Computed values

Calculations on CsHP2O6 (space group P-1, no. 2) with DFT-r2SCAN yield an in-plane conduction-band effective mass of 0.53 mₑ, a m*_DOS (electrons) of 0.53 mₑ, a Nc at 300 K of 9.6e+18 cm^-3, a ΔE to next CB of 1.63 eV, a mh of 44 mₑ and a mdh* of 23 mₑ.